Calculated properties

Crystal; Space group; Method; Unit cell volume [Å³]; Number of atoms in the cell
Ba2CuSi2O7; C2/c; r2SCAN; 720.5; 48